{"formula": "FeNiGe", "sg": "P21/m", "xc": "r2SCAN", "magnetisation [T]": 0.86, "spin polarisation at Fermi level [%]": -28}
{"formula": "CoMnSe2", "sg": "P-4m2", "xc": "r2SCAN+rVV10", "magnetisation [T]": 0.27, "spin polarisation at Fermi level [%]": 100}